CuMgO2 (Cmme, no. 67) by r2SCAN meta-GGA => vibrational free energy (50 K) 63 meV/atom, vibrational free energy (100 K) 62 meV/atom, vibrational free energy (200 K) 55 meV/atom, vibrational free energy (298 K) 41 meV/atom, vibrational free energy (600 K) -41 meV/atom, vibrational free energy (1000 K) -205 meV/atom
SrMgB2O5 (P21/c, no. 14) by r2SCAN meta-GGA => vibrational free energy (50 K) 100 meV/atom, vibrational free energy (100 K) 98 meV/atom, vibrational free energy (200 K) 91 meV/atom, vibrational free energy (298 K) 78 meV/atom, vibrational free energy (600 K) 6 meV/atom, vibrational free energy (1000 K) -138 meV/atom
MnFe3O5 (Cmcm) by r2SCAN+U => vibrational free energy (50 K) 59 meV/atom, vibrational free energy (100 K) 58 meV/atom, vibrational free energy (200 K) 50 meV/atom, vibrational free energy (298 K) 33 meV/atom, vibrational free energy (600 K) -55 meV/atom, vibrational free energy (1000 K) -229 meV/atom
Ba4PdP2 (I-42d, no. 122) by r2SCAN+rVV10 => vibrational free energy (50 K) 18 meV/atom, vibrational free energy (100 K) 10 meV/atom, vibrational free energy (200 K) -21 meV/atom, vibrational free energy (298 K) -64 meV/atom, vibrational free energy (600 K) -238 meV/atom, vibrational free energy (1000 K) -530 meV/atom
Sr2CrO4Cl (Pbcm, no. 57) by r2SCAN+U => vibrational free energy (50 K) 57 meV/atom, vibrational free energy (100 K) 55 meV/atom, vibrational free energy (200 K) 41 meV/atom, vibrational free energy (298 K) 19 meV/atom, vibrational free energy (600 K) -86 meV/atom, vibrational free energy (1000 K) -281 meV/atom
La2Al2GeS8 (Cmc21, no. 36) by r2SCAN meta-GGA => vibrational free energy (50 K) 43 meV/atom, vibrational free energy (100 K) 40 meV/atom, vibrational free energy (200 K) 24 meV/atom, vibrational free energy (298 K) -1 meV/atom, vibrational free energy (600 K) -118 meV/atom, vibrational free energy (1000 K) -331 meV/atom
RbMgAuSe2 (Cmme) by r2SCAN+rVV10 => vibrational free energy (50 K) 22 meV/atom, vibrational free energy (100 K) 13 meV/atom, vibrational free energy (200 K) -17 meV/atom, vibrational free energy (298 K) -58 meV/atom, vibrational free energy (600 K) -228 meV/atom, vibrational free energy (1000 K) -513 meV/atom
ordered Ba0.5Ca0.5As (P-6m2, no. 187) by r2SCAN+rVV10 => vibrational free energy (50 K) 24 meV/atom, vibrational free energy (100 K) 18 meV/atom, vibrational free energy (200 K) -6 meV/atom, vibrational free energy (298 K) -41 meV/atom, vibrational free energy (600 K) -193 meV/atom, vibrational free energy (1000 K) -455 meV/atom
garnet-type Co3Al2Si3O12 by r2SCAN+U => vibrational free energy (50 K) 86 meV/atom, vibrational free energy (100 K) 85 meV/atom, vibrational free energy (200 K) 79 meV/atom, vibrational free energy (298 K) 66 meV/atom, vibrational free energy (600 K) -4 meV/atom, vibrational free energy (1000 K) -150 meV/atom
MgMnGe (P4/nmm, no. 129) by r2SCAN meta-GGA => vibrational free energy (50 K) 33 meV/atom, vibrational free energy (100 K) 30 meV/atom, vibrational free energy (200 K) 14 meV/atom, vibrational free energy (298 K) -13 meV/atom, vibrational free energy (600 K) -139 meV/atom, vibrational free energy (1000 K) -365 meV/atom
Ba2YFe3O8 (P4/mmm) by r2SCAN+U => vibrational free energy (50 K) 56 meV/atom, vibrational free energy (100 K) 54 meV/atom, vibrational free energy (200 K) 44 meV/atom, vibrational free energy (298 K) 25 meV/atom, vibrational free energy (600 K) -71 meV/atom, vibrational free energy (1000 K) -255 meV/atom
(H3O)BF4 (P-1, no. 2) by r2SCAN+rVV10 => vibrational free energy (50 K) 161 meV/atom, vibrational free energy (100 K) 159 meV/atom, vibrational free energy (200 K) 151 meV/atom, vibrational free energy (298 K) 138 meV/atom, vibrational free energy (600 K) 72 meV/atom, vibrational free energy (1000 K) -60 meV/atom